DFT results

formula  space group  theory  result
CuHgAlSe3  No. 8  SevenNet-l3i5 (machine-learned potential)  unit cell volume 298.2 Å³; number of atoms in the cell 12
Na2VCS  P-6m2  DFT-PBEsol  cell volume 95.62 Å³; number of formula units Z 1
Sr4La4Al6WSiO24  No. 99  DFT-r2SCAN  cell volume V (Z = 1) 440.0 Å³
Pb2HfZrO6  P1  DFT-r2SCAN  unit cell volume 144.6 Å³; number of formula units Z 1
YbBeCl4  No. 52  DFT-HSE06  cell volume (Z = 4) 540.0 Å³; volume per atom 22.50 Å³
MgAgP  No. 129  PET-OMAD-S (machine-learned potential)  cell volume V (6 atoms) 103.6 Å³
W2Mn3B5  No. 38  DFT-r2SCAN  cell volume V 374.4 Å³; number of atoms in the cell 40
MoTiS4  No. 164  PBE+D3(BJ)  unit cell volume 212.8 Å³; number of atoms in the cell 12; volume per atom 17.74 Å³
Sc2S3  No. 60  r2SCAN+rVV10  conventional cell volume 407.0 Å³; number of atoms in the cell 20
HgMg2S3  P3m1  DFT-HSE06  volume of the unit cell 142.5 Å³; number of atoms in the cell 6
rock-salt ScS  Fm-3m  SCAN  unit cell volume (Z = 4) 141.6 Å³; volume per atom 17.70 Å³
TaNbMo  No. 42  r2SCAN+rVV10  cell volume 204.1 Å³; number of atoms in the cell 12